r²SCAN+rVV10 gives melt-quenched amorphous HfO2-ZrO2-Al2O3-SiO2 (32.2 mol% ZrO2, 17.8 mol% SiO2 and 11.1 mol% Al2O3, balance HfO2) (remark: a learned potential made the glass) a density ρ of 6.122 g/cm^3, a Young's modulus of elasticity of 128 GPa, a mean number of nearest neighbours around a cation of 5.73, a mean nearest-neighbour bond distance of 2.016 Å and an E_form of -3.47 eV atom⁻¹.

r2SCAN predicts that TiFe2B4 [Immm, no. 71] has a density ρ of 5.77 g/cm^3, an E_compound − E_competing phases of 54 meV atom⁻¹, an E_coh per atom of 6.10 eV atom⁻¹ and a N(EF) of 0.34 per eV per atom.